Simulation summary

silver(I) dicyanamide (P3121, #152)
functional: r²SCAN+rVV10
unit cell volume (Z = 3): 240.3 Å³